Computed values

| crystal | space group | system | theory | remark | result |
|---|---|---|---|---|---|
| LiClF2 | R-3m | - | TASK | - | calculated band-gap energy 2.61 eV |
| BaPt2CuGa4 | R-3m | (10-10) surface, 4.9 Å film | r2SCAN+SOC | - | vacuum work function 3.83 eV |
| GeAs2Te4 | R-3m | Te vacancy, site 6c at 0 0 0.13, in the growth that favours it most | r2SCAN+rVV10 with HSE06 band edges | further charges may be stable | energy of defect formation with the Fermi level at the gap centre 1.41 eV |
| Sc3Rh7P4 | C2/m | - | DFT (r2SCAN) | - | DOS(E_F) 0.54 per eV per atom |
| NaReH2Cl8 | P-1 | - | r2SCAN+rVV10 | - | modulus of the Re atomic spin moment with SO coupling 1.16 μ_B |
| Hf3Pd2AuAl3 | P-62m | - | DFT (r2SCAN) | - | 5d-projected local density of states at the Fermi level per eV per hafnium atom 0.79; 4d-projected local density of states at the Fermi level per eV per palladium atom 0.17; 5d-projected local density of states at the Fermi level per eV per gold atom 0.067; 3p-projected local density of states at the Fermi level per eV per aluminum atom 0.25 |
| GeSi2As3 | C2/m | - | r2SCAN+rVV10 | - | compression modulus 33 GPa |
| ZnGa4As4S | R3m | - | DFT (r2SCAN) | signs depend on the cell's orientation | electro-optic coefficient r33 2.59 pm/V; electro-optic coefficient r22 -2.00 pm/V; electro-optic coefficient r51 -1.33 pm/V; electro-optic coefficient r13 -1.31 pm/V |
| La3ScO6 | R-3 | at 300 K | DFT (r2SCAN) | - | force from third-order IFCs as % of that from second-order IFCs at classical thermal displacements 14; Γ_4ph as a percentage of Γ_total for heat-carrying phonons 3; percentage of lattice thermal conductivity from wave-like tunnelling 8 |
| WRh4Zn3 | P4/mmm | - | DFT (r2SCAN) | - | density of states at the Fermi level with spin-orbit coupling 0.29 per eV per atom; cohesive energy including spin-orbit coupling 4.54 eV atom⁻¹ |
| TaNbBi2O10 | Amm2 | - | DFT-PBEsol | - | V/N 18.1 Å^3/atom |
| C10H12Cl4MnN2 | P-1 | - | r2SCAN+rVV10 | - | local magnetic moment on Mn 4.23 μ_B |